DFT results

crystal & symmetry & functional & result \\
\hline
triclinic C12H14BrCuN2 & P-1, #2 & r2SCAN+rVV10 & effective mass of electrons at an angle of 22° to [11−1] 2.6 mₑ; effective mass of electrons at an angle of 19° to [1−10] 4.4 mₑ; effective mass of electrons at an angle of 12° to [101] 6.8 mₑ \\
triclinic C14H9Cu2N5S2 & P-1, #2 & r2SCAN+rVV10 & effective mass of electrons at an angle of 17° to [11−1] 5.3 mₑ; effective mass of electrons at an angle of 18° to [1−10] 18 mₑ; effective mass of electrons at an angle of 15° to [111] 31 mₑ \\
trigonal NaBaYBr6 & P-31c, #163 & r2SCAN+rVV10 & effective mass of conduction electrons within the a–b plane 3.2 mₑ; electron mass parallel to the c-axis 5.0 mₑ \\
monoclinic Bi2InS4I & C2/m, #12 & r2SCAN+rVV10 & b-axis electron effective mass 0.21 mₑ; electron effective mass at 6° from the a axis 0.44 mₑ; effective electron mass at 6° to the ab-plane normal 0.77 mₑ \\